Calculated properties

* BaCuTeF (P4/nmm): r2SCAN+D3 unit cell volume (8 atoms) 180.4 Å³
* SrScHO2 (P4/mmm, tetragonal): DFT (r2SCAN) unit cell volume (Z = 1) 65.00 Å³